First-principles data

At the r2SCAN+rVV10 level, a neutral Te vacancy in MoSeTe (P63mc) (24-atom cell) shows a mean outward shift of the defect site's first shell of neighbours of -0.068 Å and a largest shift of a host atom of 0.082 Å.

At the revTPSS level, TcV (Pm-3m) shows a density of 9.19 g/cm³ and a states at Fermi level of 0.34 per eV per atom.

At the r2SCAN meta-GGA level, MgCu₂SiS₄ (I-42m) shows a shear modulus of 32.3 GPa, a Young's modulus of 85.6 GPa, a Poisson ratio of 0.32, a density of 3.44 g/cm³, a hydrostatic bulk modulus of 81.1 GPa and a universal anisotropy index of 0.75. In experiments on MgCu2SiS4 (orthorhombic, Pmn21), the density is 3.392 g/cm³ (from X-ray cell).

According to r2SCAN+rVV10, Sc4Bi2SbAs (P2/m) has a unscreened plasma energy of free electrons of 2.54 eV, a least unscreened plasma energy over polarisations of 2.40 eV, a lowest plasmon of 15.81 eV, a sunlight absorbed by an opaque piece of 55 %, a daylight through a 10 nm film of 30 % and a width of hyperbolic range of 0.00 eV.